## InGa2Al3As6 (space group Pm)
r2SCAN results
unit cell volume: 284.4 Å³
number of formula units Z: 1
volume per atom: 23.70 Å³

## In3PAs2 (space group I-4m2)
LDA results
volume of the unit cell: 323.4 Å³
number of formula units Z: 2
volume per atom: 26.95 Å³

## Zr₂Sc₂Li₃S₈ (space group P3̄m1)
r2SCAN results
volume of the conventional unit cell (Z = 1): 285.2 Å³

## SnPd₃Ca₃ (space group Cmcm)
r2SCAN results
volume of the conventional unit cell: 652.1 Å³
number of atoms in the cell: 28

## rock salt tin monosulfide
revPBE results
conventional cell volume (Z = 4): 207.5 Å³

## Hg₂Zn₃S₄Se (space group I4̄m2)
SevenNet-l3i5+D3(BJ) (machine-learned potential) results
volume of the unit cell: 450.0 Å³
number of formula units Z: 2

## In₃Au₃Hf₂ (space group P4̄m2)
PBE results
unit cell volume: 162.3 Å³
number of formula units Z: 1

## W2B7 (space group P-3m1)
r2SCAN results
unit-cell volume (18 atoms): 152.5 Å³

## Ba6MnNb4O18 (space group R-3m)
r2SCAN results
cell volume (hexagonal axes): 1211 Å³
number of atoms in the cell: 87
volume per atom: 13.92 Å³

## PtRuScLu (space group F4̄3m)
r2SCAN results
volume of the unit cell: 285.1 Å³
number of atoms in the cell: 16

## IrVWHfO₈ (space group Pmmm)
LDA results
remark: doubtful
unit cell volume (12 atoms): 129.9 Å³
volume per atom: 10.82 Å³

## Tl2MnCoBr6 (space group P-3m1)
PBE results
unit cell volume (Z = 1): 306.3 Å³

## RuMoP (space group Pnma)
r2SCAN results
unit-cell volume: 161.9 Å³
number of atoms in the cell: 12
volume per atom: 13.49 Å³

## SnCd₂Se₃S (space group P1)
HSE06 results
unit cell volume: 199.5 Å³
number of formula units Z: 1
volume per atom: 28.50 Å³

## La₂GeSiO₇ (space group Cm)
WC results
unit cell volume: 331.8 Å³
number of formula units Z: 2

## Cu₄HF₃ (space group Pm3̄m)
PBEsol results
conventional cell volume (Z = 1): 84.47 Å³

## NbRu (space group Cmmm)
PBEsol results
cell volume: 123.7 Å³
number of atoms in the cell: 8
volume per atom: 15.47 Å³

## CdInGaTe4 (space group I-4)
HSE06 results
unit cell volume (Z = 2): 479.8 Å³

## body-centered cubic strontium
PET-OMAD-S (machine-learned potential) results
conventional cell volume: 102.1 Å³
number of atoms in the cell: 2

## InAs (indium arsenide) (space group P6₃/mmc)
rSCAN results
volume of the unit cell (Z = 2): 93.15 Å³

## PtMgSc₃P₅ (space group P3̄m1)
r2SCAN+rVV10 results
volume of the unit cell (Z = 8): 1459 Å³
volume per atom: 18.24 Å³

## Cd₄As₂Br₃ (space group Pa3̄)
PBEsol results
volume of the unit cell (Z = 8): 2007 Å³

## Zn₅Ba₄As₄O₃ (space group C222₁)
r2SCAN+rVV10 results
cell volume V (64 atoms): 1341 Å³

## YLiSiO₄ (space group P2₁/c)
r2SCAN results
cell volume V: 332.1 Å³
number of atoms in the cell: 28

## Ag₂MgGeO₄ (space group I4̄)
r2SCAN+D3(BJ)-ATM results
cell volume V: 217.7 Å³
number of formula units Z: 2

## CuCoW (space group P3₁12)
MACE-MPA-0 (machine-learned potential) results
volume of the unit cell (9 atoms): 115.1 Å³

## Ga4SiO8 (space group C2/m)
HSE06 results
unit cell volume: 272.0 Å³
number of atoms in the cell: 26

## PdCo₅Fe₄ (space group Cmmm)
EAM (force field) results
volume of the unit cell (20 atoms): 234.0 Å³
volume per atom: 11.70 Å³

## Pd₄Pt₂La₂B (space group I4/mmm)
PBEsol results
volume of the unit cell: 305.3 Å³
number of atoms in the cell: 18

## NiRuHfSi₂ (space group I4̄m2)
PBEsol results
cell volume V: 141.1 Å³
number of formula units Z: 2

## MnHgI₂ (space group R3̄m)
r2SCAN+U+rVV10 results
cell volume V (hexagonal axes, Z = 3): 417.4 Å³

## Li4AgInSi2 (space group R-3m)
PBEsol results
cell volume (hexagonal axes): 357.8 Å³
number of formula units Z: 3
volume per atom: 14.91 Å³